First-principles data

## ScIn2GaCl6 (space group Fm-3m)
r2SCAN+rVV10 results
unit cell volume: 1150 Å³
number of formula units Z: 4

## cubic perovskite CaCsBr₃
r2SCAN+rVV10 results
cell volume V: 181.0 Å³
number of atoms in the cell: 5

## SnSiO₄ (space group Cmmm)
PBEsol results
unit cell volume: 119.2 Å³
number of formula units Z: 2
volume per atom: 9.937 Å³

## CoF2 (space group P42/mnm)
PET-OMat-S (machine-learned potential) results
conventional cell volume: 72.68 Å³
number of atoms in the cell: 6